DFT results

| Crystal | Symmetry | Method | Remark | Result |
|---|---|---|---|---|
| SnNi2Y6 | Immm | DFT-r2SCAN | - | unit cell volume (36 atoms) 929.2 Å³ |
| Al2PAs | P3m1 | DFT-HSE06 | - | volume of the unit cell (4 atoms) 86.51 Å³ |
| hcp Li | P63/mmc | LAK | - | unit cell volume (2 atoms) 41.96 Å³ |
| In2GaAl2P5 | R3m | DFT-r2SCAN | - | unit cell volume (hexagonal axes) 674.6 Å³; number of formula units Z 3 |
| ZnBaO2 | P3121 | DFT-HSE06 | - | volume of the unit cell (12 atoms) 202.5 Å³ |
| AlInTe2 | Pnma | DFT-PBEsol | - | unit cell volume (16 atoms) 485.3 Å³ |
| ZnRh4Sc2Ge | C2/m | DFT-PBEsol | - | volume of the unit cell 231.6 Å³; number of formula units Z 2 |
| Ru2Ac | P63/mmc | DFT-PBE | - | cell volume V 242.8 Å³; number of atoms in the cell 12 |
| TaZrS4 | Cm | rVV10 | - | unit cell volume 256.4 Å³; number of atoms in the cell 12 |
| Pb3SnTe4 | R3m | DFT-PBEsol | - | cell volume (hexagonal axes) 789.1 Å³; number of atoms in the cell 24 |
| Cu2TiZrSi4 | P4mm | DFT (LDA) | - | unit-cell volume 111.7 Å³; number of formula units Z 1; volume per atom 13.96 Å³ |
| TiYN | P4/nmm | DFT-r2SCAN | - | cell volume (Z = 2) 96.90 Å³; volume per atom 16.15 Å³ |
| TiLiCs2Cl6 | P-3m1 | SevenNet-0 (machine-learned potential) | - | cell volume 291.4 Å³; number of formula units Z 1; volume per atom 29.14 Å³ |
| tetradymite-type Bi2SeTe2 | R-3m | PBE+D3(BJ) | - | unit cell volume (hexagonal axes, Z = 3) 475.7 Å³ |
| Ni16Fe6CoMn | Cmmm | DFT-HSE06 | - | conventional cell volume 547.6 Å³; number of formula units Z 2; volume per atom 11.41 Å³ |
| CuPd2Mg | I4/mmm | DFT-r2SCAN | - | volume of the unit cell 227.0 Å³; number of atoms in the cell 16 |
| Mg5BaAs4 | I-4m2 | HSEsol | - | unit-cell volume (Z = 2) 487.8 Å³ |
| Al2NAs | P3m1 | DFT-PBEsol | - | volume of the unit cell (Z = 1) 63.68 Å³; volume per atom 15.92 Å³ |
| CrInO2 | C2/m | MACE-MPA-0 (machine-learned potential) | - | unit cell volume 107.6 Å³; number of atoms in the cell 8 |
| Ti8Sr16O31 | P-1 | r2SCAN+U | - | volume of the conventional unit cell (Z = 1) 764.0 Å³; volume per atom 13.89 Å³ |
| Al3La | Pmmn | PET-OMAD-S (machine-learned potential) | - | volume of the conventional unit cell 169.0 Å³; number of atoms in the cell 8 |
| Sn2Pb2Se3S | I4/mmm | DFT-r2SCAN | doubtful: the cell's symmetry or starting geometry may have kept it from a lower structure | unit cell volume 443.9 Å³; number of formula units Z 2 |
| GaAgSc | P63/mmc | DFT-r2SCAN | - | volume of the conventional unit cell (6 atoms) 110.5 Å³ |
| TiHfCSb | P63mc | r2SCAN+rVV10 | - | unit cell volume (8 atoms) 128.3 Å³ |
| H2SiO2 | P4332 | DFT-r2SCAN | - | cell volume 408.0 Å³; number of formula units Z 8 |
| Pt8ScP2 | C2/m | DFT-r2SCAN | - | cell volume 353.3 Å³; number of formula units Z 2 |
| antiperovskite Sc3BPb | - | DFT-PBE | - | unit-cell volume (5 atoms) 102.7 Å³ |
| AuCu3-type YIn3 | Pm-3m | DFT-PBE | - | volume of the unit cell 99.50 Å³; number of formula units Z 1 |
| Si2GeO6 | C222 | DFT-r2SCAN | - | unit-cell volume (18 atoms) 261.4 Å³; volume per atom 14.52 Å³ |
| rock-salt LaS | Fm-3m | DFT-PBEsol | - | cell volume V (Z = 4) 196.0 Å³ |
| ThAg2Rb2O4 | C2/m | SevenNet-l3i5 (machine-learned potential) | - | unit-cell volume (Z = 2) 366.2 Å³; volume per atom 20.34 Å³ |
| IrBa4O6 | R-3c | DFT-r2SCAN | - | volume of the unit cell (hexagonal axes) 1149 Å³; number of atoms in the cell 66 |